{"formula": "ZrTiGe", "sg": "No. 189", "xc": "PET-OMat-S (machine-learned potential)", "volume of the unit cell [Å³]": 164.0, "number of formula units Z": 3}
{"formula": "ZnP2S3", "sg": "No. 2", "xc": "r2SCAN+rVV10", "cell volume (48 atoms) [Å³]": 980.6}
{"formula": "antifluorite Rb2S", "sg": "No. 225", "xc": "DFT (PBE)", "volume of the unit cell (12 atoms) [Å³]": 480.0}
{"formula": "Ti3AlC", "sg": "No. 221", "xc": "PET-MAD-S 1.6 (machine-learned potential)", "unit-cell volume (Z = 1) [Å³]": 72.37, "volume per atom [Å³]": 14.47}